Computed values

According to r2SCAN+rVV10, the barium strontium bismuth sulfide Ba3SrBi2S (Immm, No. 71) has a mean Bader basin volume (Ba) of 32.9 Å³, a mean Bader basin volume (Sr) of 21.6 Å³, a mean Bader basin volume (Bi) of 71.6 Å³ and a mean Bader basin volume (S) of 30.7 Å³.
According to r²SCAN, the sodium bismuth chromium oxide NaBiCr2O8 (I-4m2, No. 119) has an electron density of states mass of 3.1 m_e, an effective density of conduction states at 300 K of 1.4e+20 per cm³, a distance to the next conduction band of 0.41 eV, a hole mass of 5.4 m_e, a hole density of states mass of 6.8 m_e and an effective density of valence states at 300 K of 4.4e+20 per cm³.
At the r2SCAN with HSE06 band edges level, the interface between LaRh3 and CdS(0001) (remark: this method failed its lab check) shows an electron barrier of -0.42 eV and a hole barrier of 2.59 eV.
According to r²SCAN, AlScN2 (C2/m) (-1.5% biaxial strain in the (100) plane) has an energy relative to the unstrained cell of 8.210 meV/atom and a mean in-plane stress, positive in tension of -9.059 GPa.
According to r2SCAN+rVV10, the sodium radium phosphide Na2RaP2 (I4/mmm, No. 139) has a nearest neighbours (P–P) of 2.30 Å, a nearest neighbours (Na–P) of 2.92 Å and a nearest neighbours (Ra–P) of 3.50 Å.
At the r²SCAN level, Sr3Al2SnO9 (P-3m1) (remark: without LO-TO splitting) shows a top optical phonon of 778 cm⁻¹.
According to r2SCAN+rVV10 with HSE06 band edges, a cadmium-on-mercury antisite (CdHg) in mercury cadmium telluride HgCd3Te4 (P-4m2, No. 115) (at the chemical potential limit most favorable to the defect) has a formation energy with Fermi level at valence band top (charge +2) of 0.90 eV and a formation energy with Fermi level at valence band top (charge 0) of -0.02 eV.
According to r²SCAN, intermetallic Sc3Mg (P6_3/mmc, No. 194) has a reflectance (450 nm) of 52 %, a reflectance (550 nm) of 52 %, a reflectance (633 nm) of 48 % and a reflectance (650 nm) of 49 %.
According to r²SCAN, the yttrium copper sulfide YCuS2 (P2/m, No. 10) has an electron mass (at 13° from [10−1]) of 0.40 m_e, an electron mass (at 7° from [101]) of 0.49 m_e and an electron mass (along b) of 0.72 m_e.
According to r2SCAN+U, MnTiGeO6 (P4_2nm, No. 102) (at 600 kelvin) has a median free path (heat carriers) of 21 nm, a median speed (heat carriers) of 4.6 km/s and a median lifetime (heat carriers) of 3.4 ps.
At the r2SCAN+rVV10 with HSE06 band edges level, I4/mmm Mn2Au(001) on P4/nmm WO3(001) (remark: this method failed a lab check: a barrier's change between two metals on one substrate) shows an electron barrier of -0.64 eV and a hole barrier of 2.30 eV.
According to r2SCAN+rVV10, Ca2SiO4(010) on CaCl2(110), lattice match 2 has a work of separation of 1.05 J/m², a shortest distance across of 2.14 Å and an interface dipole of -1.34 eV.
At the r²SCAN level, intermetallic HfTi3Cu2 (P4mm, No. 99) shows a resistivity times mean free path along worst axis of 34.8 ×10⁻¹⁶ Ω m².
At the r2SCAN+rVV10 with HSE06 band edges level, P-3m1 Ta2C(0001) on C2/c CaGa4O7(100) (remark: this method failed a lab check: a barrier's change between two metals on one substrate) shows an electron barrier of 0.566 eV and a hole barrier of 3.92 eV.
According to r²SCAN, intermetallic Ba2SrAg6 (P6/mmm, No. 191) has an interband ε2 (0.5 eV) of 34, an interband ε2 (0.75 eV) of 28, an interband ε2 (1 eV) of 14, an interband ε2 (1.25 eV) of 16, an interband ε2 (1.5 eV) of 22 and an interband ε2 (2 eV) of 12.
According to RPBE, intermetallic NiAgIn4 (P4/nbm, No. 125) (slab: large) (remark: −1.35 eV on another face) has an adsorption energy of CO by RPBE of -0.92 eV.
At the r2SCAN+rVV10 level, Fm-3m Ni(110) on F-43m GaSb(110) shows a shortest distance across of 2.40 Å and an interface dipole of -0.06 eV.
According to r²SCAN, melt-quenched amorphous germanium-antimony-sulfur (9 at.% Ge, 13 at.% Sb and 78 at.% S) (remark: a learned potential made the glass) has a static dielectric constant of 8.318.
At the HSE level, RuO2 (Pa-3) shows a calculated least direct gap of 1.42 eV.
At the r²SCAN level, the (101) surface of Ag4TeS5 (I4/m, No. 87) (outermost layer S, subsurface Ag, S and Ag) shows a work function of 5.38 eV.
According to r²SCAN, CuAl3As2Se2 (P-4m2, No. 115) (at 300 kelvin) has a frequency below which heat is carried in 100 nm grains (50%) of 85 cm-1 and a frequency below which heat is carried in 100 nm grains (90%) of 157 cm-1.
Experiment gives As2S3 (α, orpiment, P21/c) a formation enthalpy of -0.178 eV/atom (298.15 K). At the r2SCAN+D3(BJ) level, As2S3 (arsenious sulfide) (Pnma, No. 62) shows an energy of formation of -0.19 eV per atom.
At the BEEF-vdW level, Sn4As3 (R-3m) shows an energy of formation of -0.05 eV per atom.
According to r2SCAN+U+rVV10, RbCoRuCl6 (C2) has a net moment of 0.00 μB per atom.
According to r2SCAN+U, the manganese iron oxide Mn23FeO32 (P-1, No. 2) has an energy above hull of 3 meV/atom and a density of 4.81 g/cm³.
At the r²SCAN level, intermetallic Au4Zn8Ga (Pmm2, No. 25) shows a field gradient Vzz (Ga) of 3.76 ×10²¹ V/m², a field gradient's asymmetry (Ga) of 0.31, a quadrupole coupling size (Ga) of 15.5 MHz and a highest NQR line (Ga) of 7.89 MHz.
At the r2SCAN+rVV10 with HSE06 band edges level, Fdd2 Ba3P4(110) on P42/mnm GeO2(110) shows a valence offset (film less substrate) of 3.64 eV and a conduction offset (film less substrate) of 0.956 eV.
At the r2SCAN+rVV10 level, the barium strontium magnesium selenide BaSrMgSe3 (Pnma, No. 62) shows a rms displacement at 298 K (Mg, a) of 0.101 Å, a rms displacement at 298 K (Mg, b) of 0.102 Å, a rms displacement at 298 K (Mg, c) of 0.106 Å, a rms displacement at 298 K (Se, a) of 0.102 Å, a rms displacement at 298 K (Se, b) of 0.106 Å and a rms displacement at 298 K (Se, c) of 0.106 Å.
At the r²SCAN level, CsLi6BiO6 (R-3m) shows a volume of 11.1 Å³ per atom.
According to r2SCAN+rVV10 shifted to the HSE06 gap, the cesium lithium tin selenide CsLiSnSe2 (C2/m, No. 12) has a refractive index at long wavelengths of 2.27, an electronic permittivity of 5.15, a refractive index at 589 nm of 2.49, a birefringence at long wavelengths of 0.116, a birefringence at 589 nm of 0.181 and an onset of direct absorption at 1 per μm of 1.97 eV.
At the r2SCAN+rVV10 level, melt-quenched amorphous C:H (91 at.% C and 9 at.% H, density 3.464 g/cm³) (remark: a learned potential made the glass; the glass is under strong stress; this method failed its lab check; its conductivities tend to be low) shows a Allen-Feldman thermal conductivity at 300 K of 2.61 W/(m K) and a thermal diffusivity at 300 K of 1.36 mm²/s.
According to r2SCAN+rVV10, Au(111) on La2O3(0001) (A-type sesquioxide structure) (remark: this method failed a lab check: a work of adhesion's change between two substrates) has a work of separation of 0.77 J/m², a work of adhesion (at most twice the metal's surface energy) of 0.77 J/m² and a contact angle of 112 degrees.